r2SCAN predicts that monoclinic FeNb2Se4 in C2/m, monoclinic has an average Bader volume of Fe of 11.7 Å3, an average Bader volume of Nb of 14.2 Å3 and an average Bader volume of Se of 24.5 Å3.
r2SCAN+rVV10 predicts that orthorhombic CoAsTe in Pbca, orthorhombic has a magnetization M of 0.00 μ_B/atom.
r2SCAN+rVV10 gives triclinic C12H22Er2O23 in P1, triclinic a mean atomic volume of 9.0 A^3/atom.
r2SCAN gives orthorhombic MoWCo4Ni2 in Cmmm, orthorhombic ((010) in-plane biaxial strain of +2.4%) a mean atomic volume of 11.6 A^3/atom.
r2SCAN predicts that tetragonal Zr2VAlN in P4/mmm, tetragonal has a σ_abs/V for a small spherical nanoparticle in water at λ = 400–700 nm of 11 μm²/μm³ and a σ_abs/V for a small spherical nanoparticle in water at λ = 700–1350 nm of 4.8 μm²/μm³.
r2SCAN predicts that cubic Y4C3 in I-43d, cubic has an ε(0) of 81.6.
HSE06 gives trigonal Lu2In3Ga3N8 in P3m1, trigonal a lowest optical-branch frequency at the BZ center (negative for an imaginary mode) of 33.98 1/cm.
r2SCAN+rVV10 with HSE06 band edges predicts that the point defect Te_i in trigonal ordered MgTe0.5S0.5 in P3m1, trigonal has a no. of unpaired electrons for defect charge +2 of 0.00, a no. of unpaired electrons for defect charge +1 of 1, a no. of unpaired electrons for defect charge 0 of 0.00, a no. of unpaired electrons for defect charge -1 of 1 and a no. of unpaired electrons for defect charge -2 of 0.00.
HSE06 gives monoclinic CsHgAlTe3 in C2/c, monoclinic a calculated electronic band gap of 2.06 eV.
r2SCAN predicts that monoclinic AgCNS in C2/c, monoclinic (+3% strain applied along the [100] axis) has a hole effective mass (harmonic mean over directions) of 1.323 m0, an E_strain of 0.261 meV per atom and a uniaxial stress σ (positive in tension) of 0.207 GPa.
r2SCAN predicts that cubic Co24Al5 in I-43m, cubic has a mean atomic volume of 11.3 A^3/atom.
SCAN gives ZrPtGe in P-6m2 (remark: doubtful: it includes the strain energy of another functional's geometry) a formation enthalpy of -1.17 eV per atom.